formula, symmetry, method, magnitude of the spin contribution to the palladium magnetic moment in the presence of SOC [μ_B], net spin magnetic moment including spin–orbit interaction [μB per formula unit]
Pd₄Pt₃Ag₂, C2/m, r2SCAN, 0.00, 0.00